trigonal BiCaO₆Sb (space group P-31c) was studied in r²SCAN, where its convex hull distance ΔE_hull equals 40 meV atom⁻¹, its E_coh equals 4.43 eV/atom, its calculated density equals 6.13 g/cm³ and its formation enthalpy with spin-orbit coupling equals -1.715 eV/atom.
rhombohedral Ag₃F₈Mn (space group R-3) was studied in r2SCAN+U, where its total magnetic moment per atom equals 0.17 μ_B/atom.
tetragonal AgAl₂Sc₆ (space group P4₂/mnm) was studied in r²SCAN, where its interstitial electron count per f.u. equals 0.19.
Within r²SCAN, Sc3YAl2N6 (space group P-3m1) is found to have an E_f of -1.77 eV/atom.
The (013) surface plane of orthorhombic AlMg₄Sc₃ (space group Immm) (terminated by a half layer of Al over Mg) was studied in r²SCAN, where its surface energy equals 1.13 J/m^2.
Fd-3m ZrW2(110) on Cc Cu2GeS3(010) was studied in r2SCAN+rVV10 (remark: this method failed a lab check: work of separation), where its work per unit area to separate the interface into two free surfaces equals 3.52 J/m^2.
monoclinic Al₂BN₃ (space group Cc) (ε_biax = -2% in the (100) plane) was studied in HSE06, where its computed VBM–CBM gap equals 4.15 eV.
Within r²SCAN, rhombohedral Fe₇V₆ (space group R-3m) is found to have a total magnetic moment per atom of 0.61 μ_B/atom.
orthorhombic AgGaY₂ (space group Amm2) was studied in r²SCAN, where its Ag–Ga nearest-neighbor distance equals 2.85 Å, its Y–Ga nearest-neighbor distance equals 3.05 Å and its Y–Ag nearest-neighbor distance equals 3.07 Å.
Within r2SCAN+U, bixbyite-type nickel(III) oxide is found to have a volume dependence of the magnetic moment, ∂ln m/∂ln V of 1.56 and a B of 187 GPa.
Within SCAN, tetragonal AsCd₄CsN₂ (space group P4/mmm) (same cell size and shape as CsZn₄N₂As) is found to have a DOS near E_F (about ±0.2 eV) of 0.138 states/eV per atom.
Sc2HfGa (space group P4/mmm) was studied in GGA-PBEsol (remark: without LO-TO splitting), where its highest optical phonon frequency at Γ equals 209 cm^-1.
Within SevenNet-l3i5 (machine-learned potential), orthorhombic As₅BIn₄ (space group Imm2) is found to have a bulk modulus B of 49 GPa.
Within r2SCAN+rVV10, monoclinic manganese phosphorus triselenide (MnPSe₃) (space group C2/m) is found to have a root mean square displacement (RMSD) of Se along the crystallographic a axis at 298 K of 0.107 Å, a u_rms(Se) along b at 298 K of 0.106 Å and a u_rms of Se along c at 298 K of 0.129 Å.
orthorhombic CuSe₂SrTeY (space group Cmcm) was studied in r2SCAN+rVV10, where its Cu–Se nearest-neighbor distance equals 2.45 Å, its Cu–Te nearest-neighbor distance equals 2.62 Å, its Y–Se nearest-neighbor distance equals 2.87 Å and its Sr–Se nearest-neighbor distance equals 3.14 Å.
orthorhombic Hf₃Pd₆TiZr₂ (space group Cmm2) was studied in HSE06, where its E_f equals -0.70 eV/atom.
Hᵢ-Si_Ge in germanium (Ge) was studied in HSE06, where its metastable (+/0) donor level above the valence band equals 0.65 eV and its metastable (+/0) donor level below the conduction band equals 0.10 eV.
rhombohedral IrOSc₃ (space group R-3c) was studied in r²SCAN, where its elastic constant C11 equals 218 GPa, its elastic constant C12 equals 100 GPa, its elastic constant C13 equals 83.3 GPa, its elastic constant C33 equals 229 GPa, its elastic constant C44 equals 38.3 GPa and its elastic constant C14 equals 12.2 GPa.
monoclinic Eu₃O₈V₂ (space group C2) was studied in HSE06, where its computed minimum direct energy gap equals 1.38 eV.
monoclinic Ba₄MgO₁₂Pu₃ (space group C2/m) was studied in r2SCAN shifted to the HSE06 gap, where its computed absorption onset relative to the band gap equals 0.01 eV, its direct absorption onset at α = 10 μm⁻¹ equals 2.57 eV, its direct absorption coefficient at 589 nm equals 0.00 per μm and its theoretical maximum power conversion efficiency of a 0.5 μm thick solar cell from direct absorption equals 12.7 %.
237Np Mössbauer spectroscopy of monoclinic NpRb₂Rh₂S₆ (space group C2/m) was studied in r²SCAN, where its Np IS vs. NpAl₂ equals -6 mm/s.
tetragonal La₂Sb₂Y (space group P4/mbm) was studied in r2SCAN+rVV10, where its bulk modulus B equals 61 GPa.
Ag2MoO4 (space group Fddd) was studied in r2SCAN+rVV10, where its calculated density equals 6.00 g/cm³, its E_hull (compound itself excluded from the hull) equals 26 meV atom⁻¹ and its E_coh equals 4.69 eV/atom. In the lab, Ag2MoO4 (cubic, Fd-3m) shows a density of 6.18 g/cm³ (298 K).
Ag6ZnIn (space group P4/mmm) was studied in r²SCAN, where its worst-axis resistivity scaling figure of merit ρ_0 × λ equals 10.5 ×10⁻¹⁶ Ω m².